Computed values

crystal & symmetry & system & expt. & functional & remark & result \\
\hline
orthorhombic AlMgCsF6 & Imma & - & - & r2SCAN & - & energy above the convex hull 0.0 meV per atom; cohesive energy per atom 5.01 eV/atom; density 3.90 g cm⁻³ \\
trigonal Ni9Pt2Mn & P-3m1 & - & - & AM05 & - & magnetic moment per atom 0.8 μ_B/atom \\
Fe3Co3Ni2 & Immm & - & - & r2SCAN & - & ε″ (interband, 0.5 eV) 24; ε″ (interband, 0.75 eV) 20; ε″ (interband, 1 eV) 28; ε″ (interband, 1.25 eV) 31; ε″ (interband, 1.5 eV) 25; ε″ (interband, 2 eV) 20 \\
tetragonal Co4SrGe6 & I-42m & - & - & r2SCAN & - & ε″ (interband, 0.5 eV) 24; ε″ (interband, 0.75 eV) 10; ε″ (interband, 1 eV) 8.8; ε″ (interband, 1.25 eV) 11; ε″ (interband, 1.5 eV) 15; ε″ (interband, 2 eV) 27 \\
monoclinic Ba2Si3O8 & P21 & valence-band holes & - & r2SCAN with spin–orbit coupling & The holes are so heavy that they may hop rather than move in bands, which the calculation assumes & thermoelectric power (TEP) at 900 K with doping of 1e+18 per cubic centimetre 800 μV K⁻¹; thermoelectric power (TEP) at 900 K with doping of 1e+19 per cubic centimetre 602 μV K⁻¹; thermoelectric power (TEP) at 900 K with doping of 1e+20 per cubic centimetre 403 μV K⁻¹; thermoelectric power (TEP) at 900 K with doping of 1e+21 per cubic centimetre 204 μV K⁻¹ \\
cubic Cs2MnAlC6N6 & Fm-3m & (410) surface plane, nonmagnetic calculation & - & r2SCAN+rVV10 & may be polar & surface energy γ 0.8 J/m^2 \\
orthorhombic Fe2CuS3 & - & - & - & r2SCAN & - & frequency of the highest phonon mode 403 cm-1; zone-center wavenumber νLO of the highest longitudinal mode 403 cm-1; average phonon frequency ⟨ω⟩ 219 cm-1; Debye temperature ΘD based on the mean phonon frequency ⟨ω⟩ 420 K; width of the largest phonon bandgap 40 cm-1; vibrational zero-point energy 40.7 meV per atom \\
monoclinic As2SSe2 & C2/m & - & As2SSe2 (amorphous): refractive index 2.7 (at 1550 nm) & AK13 & - & mean clamped-ion dielectric constant 11.91; mean long-wavelength refractive index 3.451 \\
Ge2Te3 & P-31m & (0001) surface & - & r2SCAN+D4 & - & surface ionization potential (IP) 5.5 eV \\
Pt(111) in contact with FeSi-structured CoSi(001) & - & - & - & r2SCAN+rVV10 & - & interfacial distance 1.90 Å \\
orthorhombic MgSc3C4 & Immm & - & - & r2SCAN & - & average Bader volume of Sc 10.3 Å³; average Bader volume of Mg 5.2 Å³; average Bader volume of C 14.5 Å³ \\
V5Ge3B & P63/mcm & - & - & r2SCAN & - & V 3d partial density of states at the Fermi level per eV per V atom 0.76; Ge 4s partial density of states at the Fermi level per eV per Ge atom 0.003; Ge 4p partial density of states at the Fermi level per eV per Ge atom 0.045; B 2p partial density of states at the Fermi level per eV per B atom 0.036 \\
monoclinic As2Se3 & P21/c & +2.25% (010) biaxial strain & - & rVV10 & - & lowest q = 0 optical phonon frequency ν_opt (minus sign if imaginary) 16.19 cm-1 \\
monoclinic PaKI6 & C2/m & - & - & r2SCAN with spin–orbit coupling & - & valence-band spin splitting 0.00 meV; valence-band linear Rashba/Dresselhaus spin-splitting coefficient 0.00 eV Å; magnitude of the conduction-band spin splitting 0.00 meV; conduction band spin splitting parameter αc 0.00 eV Å \\
tetragonal HfGeO4 & I41/a & - & - & r2SCAN+rVV10 & - & density 8.50 g cm⁻³; energy relative to the most stable decomposition products -21 meV per atom; cohesive energy per atom 6.59 eV/atom \\
BaHf4N6 & P2/m & - & - & r2SCAN & - & formation energy per atom -1.8 eV/atom \\
rhombohedral Ti8C5 & R-3m & (0001) surface plane, outermost layer 4 Ti, subsurface 4 C & - & r2SCAN & - & work function Φ 4.7 eV \\
cubic Pd7Sc4Ge6 & Im-3m & - & - & r2SCAN & - & scandium 3d occupation number per atom 1.8; centroid of the occupied Sc 3d PDOS (EF = 0) -2.51 eV; palladium 4d occupation number per atom 9.2; centroid of the occupied Pd 4d PDOS (EF = 0) -4.00 eV; germanium 4s occupation number per atom 1.5; centroid of the occupied Ge 4s PDOS (EF = 0) -9.09 eV \\
rhombohedral AmCu3Te3 & R-3 & - & - & r2SCAN & - & average Bader volume of Cu 15.6 Å³; average Bader volume of Am 22.8 Å³; average Bader volume of Te 34.5 Å³ \\
trigonal Fe2HgBr6Cl2 & P-3 & - & - & r2SCAN+U+rVV10 & - & energy above the convex hull 86 meV per atom; density 4.01 g cm⁻³; DFT+SOC formation energy -0.632 eV/atom \\
tetragonal V2O5 & P4/n & temperature: 900, carriers: electrons, doping: 19 & - & phonons at Γ and the response to a field (r2SCAN+rVV10) & - & static dielectric constant εs (AMSET input) 30.9; effective POP energy 90 meV \\
Ti4TaV3Mn2 & Amm2 & +3% uniaxial strain along [100] & - & PET-OMAD-S (machine-learned potential) & - & lowest q = 0 optical phonon frequency ν_opt (minus sign if imaginary) 28.71 cm-1 \\
orthorhombic Nd4N2Te3 & Pnma & - & - & r2SCAN+rVV10 & - & elastic stiffness constant C11 103 GPa; elastic stiffness constant C12 27.4 GPa; elastic stiffness constant C13 39.0 GPa; elastic stiffness constant C22 103 GPa; elastic stiffness constant C23 36.2 GPa; elastic stiffness constant C33 101 GPa \\
P4/mmm FePd(101) on top of P63/mmc Ru(0001) & - & - & - & r2SCAN+rVV10 & - & work of separation 4.75 J/m^2; shortest interfacial contact distance 2.64 Å; contact potential across the interface -0.461 eV \\
Rh8Pd & I4/mmm & - & - & r2SCAN & - & Rh–Rh nearest-neighbor distance 2.65 Å; minimum Rh–Pd interatomic distance 2.72 Å \\
PdAuRe2N4 & Pmmm & - & - & r2SCAN & - & calculated Eg 0.0 eV \\
tetragonal Ru2YLaSi2 & P4mm & - & - & r2SCAN & - & La 5d partial density of states at the Fermi level per eV per La atom 1.02; La 4f partial density of states at the Fermi level per eV per La atom 0.095; Y 4d partial density of states at the Fermi level per eV per Y atom 1.08; Ru 4d partial density of states at the Fermi level per eV per Ru atom 0.55; Si 3p partial density of states at the Fermi level per eV per Si atom 0.33 \\
trigonal ThLiCsBr6 & P-31c & - & - & r2SCAN+rVV10 & - & ⟨q_Bader⟩(Cs) 0.88 e; ⟨q_Bader⟩(Li) 0.91 e; ⟨q_Bader⟩(Th) 2.47 e; ⟨q_Bader⟩(Br) -0.71 e \\
rhombohedral MoV2TaO6 & R3 & - & - & r2SCAN+U & without LO-TO splitting & highest-frequency Γ mode without LO–TO splitting 713 cm-1 \\
orthorhombic SnCu5Th & Pnma & - & - & r2SCAN & - & formation energy per atom -0.2 eV/atom \\
orthorhombic VBiEu2O6 & Cmc21 & - & - & r2SCAN & - & ⟨q_Bader⟩(Eu) 1.75 e; ⟨q_Bader⟩(Bi) 1.89 e; ⟨q_Bader⟩(V) 2.12 e; ⟨q_Bader⟩(O) -1.25 e \\
hexagonal SnZnTb & P63/mmc & - & - & r2SCAN & - & ε″ (interband, 0.5 eV) 3.4; ε″ (interband, 0.75 eV) 10; ε″ (interband, 1 eV) 20; ε″ (interband, 1.25 eV) 24; ε″ (interband, 1.5 eV) 26; ε″ (interband, 2 eV) 27 \\